1. RbNaDy2O4 [P63/mmc]: GGA-PBEsol (remark: 4f moments left out) total magnetic moment per formula unit 0.00 μ_B
2. cubic Mn6Ga2CN [Fm-3m]: r²SCAN total magnetic moment per formula unit 0.00 μ_B
3. monoclinic Cd16Be7SnO24 [Pm]: r2SCANh total magnetic moment per formula unit 0.00 μ_B
4. monoclinic Bi7CuSb24Se48 [Cm]: r2SCAN+rVV10 (remark: the magnetic order is undecided) total magnetic moment per formula unit 0.34 μ_B
5. tetragonal Cd2ZnBeTe4 [I-42m]: HSE06+D3 total magnetic moment per formula unit 0.00 μ_B
6. rhombohedral FrRbHfF6 [R3]: GGA-PBEsol total magnetic moment per formula unit 0.00 μ_B
7. trigonal Cs2PtAu [P-3m1]: r2SCAN+rVV10 total magnetic moment per formula unit 0.00 μ_B
8. Zr3C2Bi [P63/mmc]: r²SCAN total magnetic moment per formula unit 0.00 μ_B
9. KNa(NO2)2 [P-1]: GGA-PBEsol total magnetic moment per formula unit 0.00 μ_B
10. tetragonal MgGa2Te4 [I-4]: r2SCAN+rVV10 total magnetic moment per formula unit 0.00 μ_B
11. Ag2ZnSnS3 [C2/c]: r2SCAN+rVV10 total magnetic moment per formula unit 0.00 μ_B
12. FeNi4SbTe2 [Pc]: r²SCAN total magnetic moment per formula unit 0.00 μ_B
13. monoclinic Mo4ReS9Te [Cm]: rVV10 total magnetic moment per formula unit 0.42 μ_B
14. B2 TiCo [Pm-3m]: r2SCANh total magnetic moment per formula unit 0.9 μ_B
15. orthorhombic Th2HgPb5 [Pbam]: r²SCAN total magnetic moment per formula unit 0.00 μ_B
16. hexagonal zirconium mononitride [P6_3/mmc]: r²SCAN total magnetic moment per formula unit 0.00 μ_B
17. rhombohedral Pt9Ag17As [R3m]: r²SCAN total magnetic moment per formula unit 0.00 μ_B
18. orthorhombic Ag5Au3Si2 [Imma]: r²SCAN total magnetic moment per formula unit 0.00 μ_B
19. triclinic Cu2Zn3(SO4)2(OH)6·4H2O [P-1]: r2SCAN+rVV10 total magnetic moment per formula unit 0.00 μ_B
20. monoclinic SnVOF5 [C2/m]: r²SCAN (remark: another spin order may be lower) total magnetic moment per formula unit 1.00 μ_B
21. tetragonal MnAl4 [I4/m]: DFT-LDA (remark: doubtful: it relaxed to a cell whose proportions differ from the given one's by over 8%) total magnetic moment per formula unit 0.00 μ_B
22. monoclinic H12CrAs4Cl2I [C2/m]: DFT-LDA (remark: another spin order may be lower) total magnetic moment per formula unit 3.0 μ_B
23. rhombohedral Ca3MnNb3N8 [R-3m]: r²SCAN total magnetic moment per formula unit 0.00 μ_B
24. rhombohedral LiTi3Rh4 [R-3m]: r²SCAN total magnetic moment per formula unit 0.00 μ_B
25. orthorhombic Zr4Mo3Re3Tc2 [Amm2]: r²SCAN total magnetic moment per formula unit 0.00 μ_B
26. monoclinic CsLuSnS4 [P2_1]: r2SCAN+rVV10 total magnetic moment per formula unit 0.00 μ_B
27. tetragonal Tl2ZnSiS4 [I-4]: r2SCAN+rVV10 total magnetic moment per formula unit 0.00 μ_B
28. rhombohedral silver(I) nitrate [R-3c]: r²SCAN total magnetic moment per formula unit 0.00 μ_B
29. tetragonal FeCoPt3Ni3 [P-4m2]: DFT-LDA (remark: another spin order may be lower) total magnetic moment per formula unit 7.75 μ_B
30. Sr8P5I [I-4]: r2SCAN+rVV10 total magnetic moment per formula unit 0.00 μ_B
31. Cs2AlF5 [P-6m2]: r²SCAN total magnetic moment per formula unit 0.00 μ_B
32. tetragonal V2RuAg [P4/mmm]: r²SCAN (remark: the magnetic order is undecided) total magnetic moment per formula unit 1.70 μ_B